First-principles data

We ran r²SCAN+rVV10 on Rb2NaGdCl6 (Fm-3m) and found that its shear modulus is 13 GPa and its Young's modulus is 33 GPa.